First-principles data

Al3PS6 in P31m; r²SCAN+rVV10; total spin moment 0.00 μB/formula unit
LuO8ScV3 in Cm; HSE06 (remark: another spin order may be lower); total spin moment 5.00 μB/formula unit
MnNiS2 in Fd-3m; rVV10 (remark: doubtful; another spin order may be lower); magnetic moment 2.96 μB/formula unit
Y3CoAg2 in P4/mmm; r²SCAN+SOC (remark: another spin order may be lower); net magnetic moment 0.66 μB per formula unit